First-principles data

MoTeSe [No. 58] by derived from a calculation of effective masses (r2SCAN on HSE06+D3's structure, without spin-orbit coupling) -> r2SCAN hole effective mass averaged in the layer plane 1.00 mₑ
Sn2SeBr2 [No. 166] by derived from a calculation of effective masses (r2SCAN on HSE06+D3's structure, without spin-orbit coupling) -> r2SCAN hole effective mass averaged in the layer plane 0.37 mₑ
SiAsH [Pnma] by derived from a calculation of effective masses (r2SCAN on HSE06+D3's structure, without spin-orbit coupling) -> r2SCAN hole effective mass averaged in the layer plane 1.38 mₑ